DFT results

Crystal; Space group; System; Theory; Remark; Result; observed
Sc2CdCs4Cl12; R-3m; +3.38% shear deformation between [11-20] and [1-100]; HSE06; doubtful; electron band mass 2.06 m0; -
AlCu2BS4; I-4; -; r2SCAN, quasi-harmonic to first order; -; "r2SCAN-calculated average linear thermal expansivity at T = 300 K 8.7 ×10⁻⁶ K⁻¹; linear thermal expansivity α averaged from 300 K to 1000 K using the r2SCAN meta-GGA 10.0 ×10⁻⁶ K⁻¹; mode-averaged Grüneisen parameter at 300 K calculated with the r²SCAN functional 1.242; r2SCAN thermal pressure coefficient at 300 K 2.61 MPa/K"; -
CdZn3Se4; Amm2; at 300 K; r2SCAN+rVV10; -; "phonon frequency below which 50% of the heat is carried 37 1/cm; phonon frequency below which 90% of the heat is carried 94 1/cm"; -
ordered SnS0.2Te0.8; R-3m; -; r2SCAN; doubtful: it includes the strain energy of another functional's geometry; ΔE_f -0.27 eV per atom; -
KHBr2; I4/mcm; -; HSE06; -; "lattice parameter a 7.418 Å; lattice parameter c 8.395 Å; ρ 2.874 g/cm3; nearest-neighbor distance averaged over all atoms 2.144 Å; shortest center-to-vertex distance in the K coordination polyhedron 3.484 Å; longest K bond length in the first coordination shell 3.484 Å"; -
GaIn5Zn6As6Te6(010) surface; Pm; -; r2SCAN+rVV10; -; surface energy σ 0.71 J m-2; -
AuPd4Mn; C2/m; -; r2SCAN; -; "Mn 3d orbital occupancy per atom 5.4; Mn 3d-band center vs. E_F (occupied states) -3.03 eV; Pd 4d orbital occupancy per atom 9.4; Pd 4d-band center vs. E_F (occupied states) -2.36 eV; Au 5d orbital occupancy per atom 9.7; Au 5d-band center vs. E_F (occupied states) -4.40 eV"; -
GaZnScHf; I-4m2; fixed HfTiZnGa cell; WC; -; "near-Fermi-level density of states (DOS, window half-width ≈ 0.2 eV) 0.724 states/eV per atom; average band velocity magnitude at E_F 3.558 10⁵ m/s"; -
tungstenite (WS2); P63/mmc; O–C complex (O_S–C_S); r2SCAN; "C_S–O_S(0) has its parts in two layers; C_S–O_S(-1) has its parts in two layers"; acceptor ionization energy (0/−1) 0.37 eV; -
Zn8Y3; Immm; -; r2SCAN; -; ρλ along the worst axis 15.5 ×10⁻¹⁶ Ω m²; -
Au4AgPd3; I4/mmm; -; r2SCAN; -; "interband contribution to ε_2 at 3 eV 11; interband contribution to ε_2 at 5 eV 4.8"; -
Pb3Na2S4; C2/m; -; r2SCAN+rVV10; -; cell volume per atom 27.1 Å³ per atom; -
TiRhCoCu; Pmmm; -; BLYP; -; "near-Fermi-level density of states (DOS, window half-width ≈ 0.2 eV) 0.772 states/eV per atom; average band velocity magnitude at E_F 2.519 10⁵ m/s; spin polarization near E_F -67.43 %; largest atomic spin magnetic moment 0.668 μB"; -
Ba6PdPt2Ag; R3; -; r2SCAN; -; "Fermi-level DOS projected onto Ba 5d orbitals (per eV per Ba atom) 0.66; Fermi-level DOS projected onto Pd 4d orbitals (per eV per Pd atom) 0.059; Fermi-level DOS projected onto Pt 5d orbitals (per eV per Pt atom) 0.066; Fermi-level DOS projected onto Ag 4d orbitals (per eV per Ag atom) 0.016"; -
Li4BaTe3; R-3m; -; r2SCAN+rVV10; -; cell volume per atom 28.0 Å³ per atom; -
AlZnNa2F7 weberite; -; hole transport; r2SCAN with spin–orbit coupling; -; "largest ratio of power factor to scattering time at 300 K 9.7 ×10¹⁰ W/(m K² s); largest ratio of power factor to scattering time at 600 K 17 ×10¹⁰ W/(m K² s); largest ratio of power factor to scattering time at 900 K 19 ×10¹⁰ W/(m K² s)"; -
C18H16CoN6O2S2; P-1; -; r2SCAN+rVV10; -; "stiffness coefficient c11 61.0 GPa; stiffness coefficient c12 12.6 GPa; stiffness coefficient c13 17.5 GPa; stiffness coefficient c22 20.1 GPa; stiffness coefficient c23 16.0 GPa; stiffness coefficient c33 26.3 GPa"; -
YScB2O6; R-3; -; r2SCAN shifted to the HSE06 gap; -; "refractive index perpendicular to the c axis at 589 nm 1.81; refractive index for 589 nm light polarised parallel to the c-axis 1.75"; -
SnAl5Sr4Ba; P-6m2; -; r2SCAN; -; "CIELAB lightness L* 78; CIELAB a* -3; CIELAB yellow-blue coordinate b* 4; C* value in CIELAB color space 5"; -
AlTi; Pmma; -; r2SCAN; -; theoretical E_gap 0.00 eV; AlTi (phase not stated): band gap = 0 eV (metallic, no gap)
C10H8BrS8; C2/c; -; r2SCAN+rVV10; -; "plasma frequency 1.04 eV; rms band velocity at the Fermi level 2.97 ×10⁵ m/s; figure of merit ρ_0λ 147 ×10⁻¹⁶ Ω m²; ω_p,min 0.48 eV; ω_p,max 1.59 eV; ρλ along the most favorable axis 64.7 ×10⁻¹⁶ Ω m²"; -
Sn3O4; P42/mbc; O monovacancy, Wyckoff site 8g, x = 0.33, y = 0.83, z = 0.25, growth conditions minimizing the defect's E_form; r2SCAN with HSE06 band edges; further charges may be stable; "ΔE_f(q = +2) with the Fermi energy at the VBM 0.15 eV; ΔE_f(q = +1) with the Fermi energy at the VBM 0.69 eV; ΔE_f(q = 0) with the Fermi energy at the VBM 1.36 eV; ΔE_f(q = -1) with the Fermi energy at the VBM 3.35 eV; ΔE_f(q = -2) with the Fermi energy at the VBM 5.62 eV"; -
Ta2Zn2NF11; C2/c; -; HSE06; -; cell volume per atom 15.7 Å³ per atom; -
Ru2TiSc; Fm-3m; -; r2SCAN; -; "interband contribution to ε_2 at 0.5 eV 13; interband contribution to ε_2 at 0.75 eV 16; interband contribution to ε_2 at 1 eV 5.2; interband contribution to ε_2 at 1.25 eV 3.7; interband contribution to ε_2 at 1.5 eV 14; interband contribution to ε_2 at 2 eV 26"; -
HfNa8P4; Fd-3m; -; r2SCAN; -; "theoretical smallest direct band-gap energy E_g,dir 1.91 eV; theoretical energy gap including spin-orbit interaction 1.90 eV"; -
Au2GeSb; R3m; -; PBEsol; -; lowest q = 0 optical phonon frequency ν_opt (minus sign if imaginary) 62.60 1/cm; -
Ta2Ca2O7(110) surface; Cmc21; top layer CaO, then O; r2SCAN; -; "Δz of surface Ca (positive away from the slab center) 0.01 Å; Δz of surface O (positive away from the slab center) 0.01 Å"; -
In2O5P; P-1; -; r2SCAN; -; "bulk/shear modulus ratio 1.89; longitudinal sound velocity 5.45 km s⁻¹; shear sound velocity 3.04 km s⁻¹; mean acoustic wave velocity 3.38 km s⁻¹; Debye temperature (Θ_D) 433 K; minimum phonon thermal conductivity 1.2 W/m-K"; -
PtC8S4F12(12-2) surface; P21/c; -; r2SCAN+D4; -; surface energy σ 0.09 J m-2; -
C8H20NiO8; P-1; -; r2SCAN+rVV10; -; theoretical smallest direct band-gap energy E_g,dir 3.65 eV; -
V2O; P-3m1; fixed Ti2O cell; PBEsol; -; "near-Fermi-level density of states (DOS, window half-width ≈ 0.2 eV) 1.287 states/eV per atom; average band velocity magnitude at E_F 2.913 10⁵ m/s"; -
YCrB2O6; R-3; -; HSE06; -; theoretical E_gap 5.16 eV; -